Mg2CoI6 (P-31m) by r2SCAN+U+rVV10 -> unit cell volume 300.2 Å³, number of atoms in the cell 9
Pb2CdF6 (Immm) by HSE06 -> unit cell volume 289.3 Å³, number of atoms in the cell 18
β-Zn2V2O7 (C2/m) by r²SCAN -> unit cell volume (Z = 2) 266.4 Å³
ordered GaP0.4As0.4Sb0.2 (R3m) by MACE-MPA-0 (machine-learned potential) -> unit cell volume (hexagonal axes, 30 atoms) 709.1 Å³, volume per atom 23.64 Å³
cubic pyrochlore AgSbO3 by LAK -> unit cell volume (80 atoms) 1121 Å³
YCo4Ga (P-6m2) by r²SCAN -> unit cell volume (6 atoms) 85.32 Å³
pyrite-type RuTe2 by optB86b-vdW -> unit cell volume (12 atoms) 266.5 Å³, volume per atom 22.21 Å³
YTiS (P4/nmm) by MACE-MPA-0 (machine-learned potential) -> unit cell volume (6 atoms) 124.0 Å³, volume per atom 20.67 Å³
RbAsF6 (R-3) by r2SCAN+rVV10 -> unit cell volume (hexagonal axes) 344.4 Å³, number of atoms in the cell 24
MnAuSn (F-43m) by r²SCAN -> unit cell volume 255.4 Å³, number of atoms in the cell 12
Ta2FeCoPt4 (Cmmm) by HSE06 -> unit cell volume 237.2 Å³, number of atoms in the cell 16
CuAl2-type Mn2B by r²SCAN -> unit cell volume (Z = 4) 109.9 Å³